Co3Si in Cmcm; DFT-HSE06 (remark: doubtful: it relaxed to a cell whose proportions differ from the given one's by over 8%); magnetic moment: 4.94 μB/formula unit
BaIrRhO6 in P-31m; DFT-PBEsol; total magnetic moment per formula unit: 0.08 μB